We ran PBE on AlN [F-43m] and found that its volume of the conventional unit cell (Z = 4) is 85.17 Å³.